Computed values

Calculations on Li3DySb2 (P-3m1) with DFT (r2SCAN) yield a mean atomic volume of 21 Å^3/atom.
With DFT-PBEsol, we obtain for InB3AsPSb2 (I212121) a mean atomic volume of 18 Å^3/atom.
Calculations on AlGaIn₄As₆ (Cm) ((001)-plane biaxial strain: -0.8%) with DFT (r2SCAN) yield a mean atomic volume of 26 Å^3/atom.
Calculations on MgCaBaSbAs (Cmc2₁) with r²SCAN+rVV10 yield a mean atomic volume of 30 Å^3/atom.
Calculations on Ni₄Pt₇ (P1̄) ((010)-plane biaxial strain: +2%) with PET-OMat-S (machine-learned potential) yield a mean atomic volume of 14 Å^3/atom.
Calculations on La3Pd2Cu (P21/m) with DFT (r2SCAN) yield a mean atomic volume of 25 Å^3/atom.
With DFT (r2SCAN), we obtain for Co₄W₄Ta (I4/mmm) a mean atomic volume of 14 Å^3/atom.
Calculations on Zn₃Cd₃S₅Se (P3m1) with PET-OMAD-S (machine-learned potential) yield a mean atomic volume of 22 Å^3/atom.